Computed values

r2SCAN+D3(BJ) predicts that SiP (C2/m) has a cell volume V of 488.9 Å³ and a number of formula units Z of 12.
hybrid DFT (HSE06) gives Ti2GeO6 (P42/mnm) a cell volume (Z = 2) of 179.6 Å³.
DFT (r2SCAN) predicts that K2ZnSi (Cmcm) has a cell volume (16 atoms) of 488.2 Å³ and a volume per atom of 30.51 Å³.
DFT (PBEsol) predicts that ZnMnTe₂ (P3̄m1) (remark: not the ground state) has a unit cell volume (4 atoms) of 91.16 Å³ and a volume per atom of 22.79 Å³.